Simulation summary

When BaHfxGe1−xO3 (x = 0.25)/NaxAg1−xNbO3 (x = 0.5), (001) orientation, at the in-plane lattice constant of BaHf0.25Ge0.75O3 is calculated with a dielectric-dependent hybrid+SOC (remark: this method failed a lab check: barrier for electrons), the CBO (Na0.5Ag0.5NbO3 − BaHf0.25Ge0.75O3) is -0.571 eV.
When LaAlxSc1−xO3 (x = 0.25)/NaTaO3, (001) orientation, at the in-plane lattice constant of LaAl0.25Sc0.75O3 is calculated with a dielectric-dependent hybrid+SOC (remark: this method failed a lab check: barrier for electrons), the CBO (NaTaO3 − LaAl0.25Sc0.75O3) is -2.254 eV.
We ran a dielectric-dependent hybrid+SOC on LaScO3/SrSnO3 on SrSnO3(001) (remark: this method failed a lab check: barrier for electrons) and found that its CBO (SrSnO3 − LaScO3) is -2.541 eV.